Calculated properties

r2SCAN meta-GGA predicts that trigonal Li<sub>2</sub>MnN<sub>2</sub> (P-3m1, No. 164) has a total magnetic moment of 0.00 μB per formula unit.

r2SCAN meta-GGA predicts that rhombohedral ZnCN<sub>2</sub> (zinc cyanamide) (R-3m, No. 166) has a total magnetic moment of 0.00 μB per formula unit.

r2SCAN meta-GGA gives monoclinic HfVS<sub>4</sub> (P2<sub>1</sub>/m, No. 11) (remark: another spin order may be lower) a total magnetic moment of 1.00 μB per formula unit.

r2SCAN meta-GGA gives cubic Li<sub>3</sub>Rh (Fm-3m, No. 225) a total magnetic moment of 0.00 μB per formula unit.

r2SCAN+rVV10 gives Sr2CuAl7 (P-4m2) a total magnetic moment of 0.00 μB per formula unit.

r2SCAN meta-GGA gives MnFe3Si2 (P-3m1) a total magnetic moment of 3.1 μB per formula unit.

r2SCAN meta-GGA gives Hf12Al4C9 (P-3m1) a total magnetic moment of 0.00 μB per formula unit.

r2SCAN meta-GGA predicts that rhombohedral Co<sub>9</sub>P (R32, No. 155) has a total magnetic moment of 15.62 μB per formula unit.

r2SCAN+rVV10 gives monoclinic OsRuFe<sub>2</sub>P<sub>4</sub> (Pm, No. 6) (remark: another spin order may be lower) a total magnetic moment of 0.91 μB per formula unit.

r2SCAN meta-GGA predicts that tetragonal Hf<sub>5</sub>Te<sub>4</sub> (I4/m, No. 87) has a total magnetic moment of 0.00 μB per formula unit.

r2SCAN meta-GGA gives orthorhombic Ta<sub>5</sub>O<sub>8</sub>Cl<sub>7</sub> (Cmmm, No. 65) a total magnetic moment of 0.00 μB per formula unit.

r2SCAN meta-GGA predicts that Co7Pt (P-3m1) has a total magnetic moment of 13.10 μB per formula unit.

r2SCAN meta-GGA gives tetragonal BaSrOTe (P4/nmm, No. 129) a total magnetic moment of 0.00 μB per formula unit.

r2SCAN+rVV10 predicts that tetragonal Na<sub>3</sub>TaS<sub>4</sub> (sodium tetrathiotantalate) (P-42<sub>1</sub>c, No. 114) has a total magnetic moment of 0.00 μB per formula unit.

r2SCAN meta-GGA predicts that tetragonal NbGeSb (P4/nmm, No. 129) has a total magnetic moment of 0.00 μB per formula unit.

r2SCAN meta-GGA predicts that tetragonal CrNi<sub>2</sub>Rh (P4/mmm, No. 123) (remark: doubtful) has a total magnetic moment of 1.38 μB per formula unit.

r2SCAN+rVV10 gives tetragonal Cs<sub>2</sub>NaZrTeI<sub>5</sub> (I4, No. 79) a total magnetic moment of 0.00 μB per formula unit.

r2SCAN+D3 gives tetragonal SiO<sub>2</sub> (silica) (I4/mcm, No. 140) a total magnetic moment of 0.00 μB per formula unit.

r2SCAN meta-GGA gives tetragonal TiNi<sub>4</sub>Si<sub>2</sub> (P4<sub>2</sub>/mnm, No. 136) a total magnetic moment of 0.00 μB per formula unit.

DFT-LDA gives rhombohedral PbVF<sub>6</sub> (R-3m, No. 166) (remark: another spin order may be lower) a total magnetic moment of 1.00 μB per formula unit.

r2SCAN meta-GGA gives ScPtZnGa (F-43m) a total magnetic moment of 0.00 μB per formula unit.

r2SCAN meta-GGA predicts that orthorhombic Ce<sub>2</sub>ZrO<sub>6</sub> (Ccce, No. 68) has a total magnetic moment of 0.00 μB per formula unit.

r2SCAN meta-GGA gives triclinic HgFeF<sub>6</sub> (P-1, No. 2) a total magnetic moment of 0.00 μB per formula unit.

r2SCAN+U gives MgCoGe2O6 (P21/c) a total magnetic moment of 0.00 μB per formula unit.